First-principles data

half-Heusler HfPdSn [F-43m, no. 216] was studied in PET-OMAD-S (machine-learned potential), where its incompressibility equals 136 GPa. Within r2SCAN+rVV10, Bi2ILuO4 [P4/mmm, no. 123] is found to have an incompressibility of 80 GPa.